{"compound": "Nb2PdPt5", "space_group": "C222", "method": "r2SCAN meta-GGA", "mean Pt–neighbor distance (12 nearest neighbors) [Å]": 2.804}